Simulation summary

Formula  Space group  Theory  Result
Hf3 O8 Ti1  No. 2  Boltzmann equation in r2SCAN  fractional contribution of intermode tunnelling to κph at T = 300 K from the phonon Boltzmann equation in r2SCAN 14.07 %; κph anisotropy ratio (max/min, 300 K, r2SCAN-BTE) 1.21; worst-direction phonon thermal conductivity kph at 300 K (Boltzmann transport, r2SCAN) 4.16 W/mK; mean relative phonon linewidth at 300 K (BTE, r2SCAN) 2.28 %; directionally averaged lattice thermal conductivity κL at 300 K from the r2SCAN phonon BTE 4.55 W/mK; mean phonon thermal conductivity κph at 300 K and 20 nm grain size calculated with the r2SCAN functional 2.6 W/mK
Bi2 Sn2 Te5  No. 164  Boltzmann equation in r2SCAN+rVV10  fractional contribution of intermode tunnelling to κph at T = 300 K from the phonon Boltzmann equation in r2SCAN 20.00 %; mean relative phonon linewidth at 300 K (BTE, r2SCAN) 3.20 %; average lattice thermal conductivity at 300 K for a grain size of 20 nm (r2SCAN+rVV10) 0.720 W/mK